Calculated properties

ScMgIr2 in P4/mmm | r²SCAN | unit cell volume (4 atoms): 62.48 Å³
Al4AsP3 in P-43m | r²SCAN | conventional cell volume: 168.4 Å³ | number of formula units Z: 1 | volume per atom: 21.05 Å³
scheelite-type lead molybdate | HSE06+D3 | unit cell volume: 350.6 Å³ | number of formula units Z: 4
BaPd<sub>4</sub>Tl<sub>2</sub> in #140 | r²SCAN | unit cell volume (Z = 4): 605.1 Å³